DFT results

With r²SCAN, we obtain for orthorhombic yttrium chromate(VI) (Y2Cr3O12) (space group Fddd, #70) an electronic contribution to the dielectric constant of 3.74, an ε_0 − ε_∞ of 5.92, a refractive index of 1.93, a birefringence magnitude of 0.109, a sub-bandgap reflectance of 0.101 and an electronic part of the polarisability (α_el) of 26.9 Å³ per formula unit.

With HSE, we obtain for triclinic lanthanum yttrium oxide La5Y11O24 (space group P1, #1) an electronic contribution to the dielectric constant of 3.63, a refractive index of 1.90, a birefringence magnitude of 0.004, a sub-bandgap reflectance of 0.097 and an electronic part of the polarisability (α_el) of 71.2 Å³ per formula unit.

Calculations on monoclinic strontium cobalt nitride SrCoN3 (space group C2/m, #12) with r²SCAN and HSE06 yield an electronic contribution to the dielectric constant of 5.79, an ε_0 − ε_∞ of 4.45, a refractive index of 2.41, a birefringence magnitude of 1.320, a sub-bandgap reflectance of 0.171 and an electronic part of the polarisability (α_el) of 12.2 Å³ per formula unit.

With HSE, we obtain for orthorhombic calcium zirconium selenide Ca2ZrSe4 (space group Pbam, #55) an electronic contribution to the dielectric constant of 6.71, a refractive index of 2.59, a birefringence magnitude of 0.245, a sub-bandgap reflectance of 0.196 and an electronic part of the polarisability (α_el) of 28.2 Å³ per formula unit.

Calculations on hexagonal tungsten molybdenum selenide W3MoSe8 (space group P-6m2, #187) with r²SCAN and r²SCAN+rVV10 yield an electronic contribution to the dielectric constant of 12.0, an ε_0 − ε_∞ of 0.17, a refractive index of 3.46, a birefringence magnitude of 1.310, a sub-bandgap reflectance of 0.305 and an electronic part of the polarisability (α_el) of 46.5 Å³ per formula unit.

With HSE, we obtain for rhombohedral strontium cobalt oxide Sr4CoO6 (space group R-3c, #167) an electronic contribution to the dielectric constant of 4.41, a refractive index of 2.10, a birefringence magnitude of 0.045, a sub-bandgap reflectance of 0.126 and an electronic part of the polarisability (α_el) of 19.9 Å³ per formula unit.

With HSE, we obtain for triclinic Ba3Si2B6O16 (space group P-1, #2) an electronic contribution to the dielectric constant of 2.82, a refractive index of 1.68, a birefringence magnitude of 0.038, a sub-bandgap reflectance of 0.064 and an electronic part of the polarisability (α_el) of 28.0 Å³ per formula unit.

With HSE, we obtain for monoclinic CsH3PO3F (space group P2_1/c, #14) an electronic contribution to the dielectric constant of 2.29, a refractive index of 1.51, a birefringence magnitude of 0.042, a sub-bandgap reflectance of 0.042 and an electronic part of the polarisability (α_el) of 8.60 Å³ per formula unit.

Calculations on monoclinic samarium niobate (SmNbO4) (space group C2/c, #15) with r²SCANh yield an electronic contribution to the dielectric constant of 4.27.

Calculations on monoclinic bismuth gallium telluride BiGaTe (space group Pm, #6) with r²SCAN and r²SCAN+rVV10 yield an electronic contribution to the dielectric constant of 10.0, an ε_0 − ε_∞ of 1.73, a refractive index of 3.17, a birefringence magnitude of 0.507, a sub-bandgap reflectance of 0.270 and an electronic part of the polarisability (α_el) of 18.7 Å³ per formula unit.

With r²SCAN, we obtain for monoclinic alumina (Al2O3) (space group C2/m, #12) an electronic contribution to the dielectric constant of 2.98, an ε_0 − ε_∞ of 5.44, a refractive index of 1.73, a birefringence magnitude of 0.009, a sub-bandgap reflectance of 0.071 and an electronic part of the polarisability (α_el) of 4.37 Å³ per formula unit. Experimentally, Al2O3 (phase not stated) has an electronic permittivity of 3.13. Experimentally, Al2O3 (ruby, R-3c) has a refractive index of 1.77 (ruby). Experimentally, Al2O3 (sapphire, R-3c) has a size of the birefringence of 0.008 (single crystal, at 1053 nm).

Calculations on monoclinic bismuth molybdenum oxide Bi10Mo3O24 (space group C2, #5) with r²SCAN yield an electronic contribution to the dielectric constant of 5.14, an ε_0 − ε_∞ of 26.4, a refractive index of 2.27, a birefringence magnitude of 0.053, a sub-bandgap reflectance of 0.150 and an electronic part of the polarisability (α_el) of 80.7 Å³ per formula unit.